Computed values

ZrRuN2 (space group R-3m, rhombohedral) by CHGNet 0.3.0 (machine-learned potential) → unit-cell volume (hexagonal axes, 12 atoms) 134.2 Å³